Simulation summary

When the (010) surface of Pb3S2Te (space group C2/c) (19.5 Å film) is calculated with HSE06, the calculated lowest direct bandgap is 0.786 eV.
We ran r²SCAN on trigonal AlGa2BP4 (space group P3m1, no. 156) (+3% biaxial (10-10) strain at constant perpendicular cell length) and found that its lowest zone-center optical phonon frequency (negative if imaginary) is 77.14 cm-1.
We ran r²SCAN on rhombohedral Mn2V4C5 (space group R-3m, no. 166) and found that its E_f is -0.41 eV atom⁻¹.
We ran r2SCAN+rVV10 on trigonal Tl2Rb3Br9 (space group P-3m1, no. 164) and found that its stiffness matrix element C11 is 33.5 GPa, its stiffness matrix element C12 is 14.3 GPa, its stiffness matrix element C13 is 12.0 GPa, its stiffness matrix element C33 is 33.4 GPa, its stiffness matrix element C44 is 4.4 GPa and its stiffness matrix element C14 is 2.6 GPa.
When orthorhombic MgBa2Sb2 (space group Ibam, no. 72) (at a temperature of 600 K) is calculated with r2SCAN+rVV10, the median mean free path of heat-carrying phonons is 8.9 nm, the median group velocity of heat-carrying phonons is 1.6 km/s and the κ-weighted median phonon relaxation time is 4.8 ps.
We ran r²SCAN on RbDyMgSe3 (space group Cmcm) (remark: 4f levels left out) and found that its calculated band gap E_g is 2.87 eV.
When monoclinic Co2Ni3Se8 (space group C2/m, no. 12) is calculated with r²SCAN, the 3d-projected electron count per Ni site in the occupied bands is 8.6, the DOS-weighted average of E − E_F over occupied Ni 3d states is -2.52 eV, the 3d-projected electron count per Co site in the occupied bands is 7.8, the DOS-weighted average of E − E_F over occupied Co 3d states is -1.88 eV, the 4p-projected electron count per Se site in the occupied bands is 4.4 and the DOS-weighted average of E − E_F over occupied Se 4p states is -3.81 eV.
When tetragonal BiUSb (space group P4/nmm, no. 129) is calculated with r2SCAN+rVV10, the maximum sphere-projected spin moment is 2.40 μB.